Calculated properties

Crystal & Symmetry & Case & Theory & Remark & Formation energy (E$_F$ = E$_g$/2) [eV] \\
\hline
TlCd(NO$_2$)$_3$ & R3 & Tl self-interstitial, host decomposition products as atomic reservoirs & r2SCAN with HSE06 band edges & - & 2.86 \\
sodium ditellurite & C2/c & Te on the Na site, 8f (0.17, 0.01, 0.71), growth conditions giving the lowest defect formation energy & r2SCAN with HSE06 band edges & further charges may be stable & 2.04 \\
KNa$_2$YSi$_6$O$_{15}$ & Imma & K-site Ba, at the defect's most favorable μ limit & r2SCAN with HSE06 band edges & further charges may be stable & -1.08 \\
bismuth platinate & Fd$\bar{3}$m & O-site C, 48f position, fractional coordinates 0.42, 0.12, 0.12, with the compound's decomposition products as reservoirs & r2SCAN with HSE06 band edges & further charges may be stable & 6.00 \\
Ag$_6$Mo$_{10}$O$_{33}$ & P$\bar{1}$ & Mo-site Ta, 2i site, fractional coordinates 0.18, -0.0, 0.68, in equilibrium with the competing phases the host would decompose into & r2SCAN with HSE06 band edges & further charges may be stable & 1.24 \\
monoclinic bismuth scandate & - & interstitial H atom, at the defect's most favorable μ limit & r2SCAN with HSE06 band edges & - & 0.40 \\
CaGa$_2$As$_2$ & P6$_3$/mmc & As-site S, at the defect's most favorable μ limit & r2SCAN with HSE06 band edges & - & 2.10 \\
AgAlTeSe & I2$_1$2$_1$2$_1$ & Ag vacancy defect, at the defect's most favorable μ limit & r2SCAN+rVV10 with HSE06 band edges & - & 0.08 \\
YBi(PO$_4$)$_2$ & I$\bar{4}$m2 & Bi on the Y site, at the defect's most favorable μ limit & r2SCAN with HSE06 band edges & further charges may be stable & 0.08 \\
HgCd$_2$Se$_2$S & Cmc2$_1$ & S-site F, at the defect's most favorable μ limit & r2SCAN+rVV10 with HSE06 band edges & further charges may be stable & 0.54 \\
AgCd2GaS4 & I-42m & Li on Cd's site, in the growth that favours it most & r2SCAN with HSE06 band edges & further charges may be stable & 0.28 \\
rhombohedral Bi2Se3 & R-3m & Br on Se's site, site 6c at 0 0 0.21, in the growth that favours it most & r2SCAN+rVV10 with HSE06 band edges & further charges may be stable & -0.08 \\
wurtz-stannite Cu$_2$HgSiS$_4$ & - & Cu on the Hg site, at the defect's most favorable μ limit & r2SCAN with HSE06 band edges & - & 0.16 \\
CdZnSi2P4 & I-4 & Li on Zn's site, in the growth that favours it most & r2SCAN with HSE06 band edges & - & 0.18 \\
Al$_2$CS & P$\bar{4}$m2 & S on the C site, at the defect's most favorable μ limit & r2SCAN with HSE06 band edges & further charges may be stable; Its formation energy is below zero at every Fermi level, so either the crystal takes up this defect in bulk, or a competing phase that would limit it isn't listed & -1.63 \\
SrSeO3 & P21/c & Y on Sr's site, in the growth that favours it most & r2SCAN+rVV10 with HSE06 band edges & - & 1.50 \\
OsSbSe & P2$_1$/c & Se-site Cl, at the defect's most favorable μ limit & r2SCAN with HSE06 band edges & - & 1.97 \\
strontium orthogermanate & Fddd & O-site N, at the defect's most favorable μ limit & r2SCAN with HSE06 band edges & - & 2.64 \\
sodium metathioborate & R$\bar{3}$c & Na vacancy defect, at the defect's most favorable μ limit & r2SCAN with HSE06 band edges & further charges may be stable & 0.09 \\
NaCa2Si3O8(OH) & P-1 & Mg on Na's site, in the growth that favours it most & r2SCAN with HSE06 band edges & further charges may be stable & 1.56 \\
Cd5OS4 & I-4m2 & F on S's site, site 4f at 0 0.5 0.66, in the growth that favours it most & r2SCAN with HSE06 band edges & - & -0.10 \\
thoreaulite (SnTa$_2$O$_6$) & - & Ta self-interstitial, at the defect's most favorable μ limit & r2SCAN with HSE06 band edges & - & 3.59 \\
olivine-type Mg$_2$GeS$_4$ & - & Ge-site Al, at the defect's most favorable μ limit & r2SCAN with HSE06 band edges & - & 0.07 \\
CsErCdTe$_3$ & Cmcm & Cd on the Er site, at the defect's most favorable μ limit & r2SCAN+rVV10 with HSE06 band edges & further charges may be stable & 0.12 \\